{"compound": "triclinic Ag5Al4 intermetallic", "space_group": "P-1", "method": "PET-MAD-S 1.6 (machine-learned potential)", "unit cell volume [Å³]": 148.9, "number of formula units Z": 1, "volume per atom [Å³]": 16.54}